Computed values

Within PET-OMAD-S (machine-learned potential), Ni₄ScZrSi₄ in Cmmm is found to have an arithmetic mean of the Voigt and Reuss shear moduli of 64.34 GPa, a Hill-averaged Young's modulus of 170.1 GPa, a Γ-point frequency of the computational cell's topmost phonon branch of 488.9 cm^-1, an energy relative to the composition-weighted average of ScNi₂Si₂ and ZrNi₂Si₂ in their I4/mmm forms of -3.046 meV/atom, a ν (Hill average) of 0.322 and a longitudinal wave speed c_L in a polycrystal of 6.410 km/s.

Ru₆ZrMgB in F4̄3m was studied in DFT-r2SCAN, where its D_calc equals 9.57 g cm⁻³, its E_coh equals 5.81 eV per atom and its Fermi-level density of states equals 1.10 per eV per atom.

Within DFT-r2SCAN, In₃PtBa in I4mm is found to have a shear modulus μ of 23 GPa and an elastic modulus of 62 GPa.

Within DFT-PBEsol, GaRe₃ in Pm3̄n (remark: without LO-TO splitting) is found to have a highest-frequency Γ mode without LO–TO splitting of 243 cm^-1.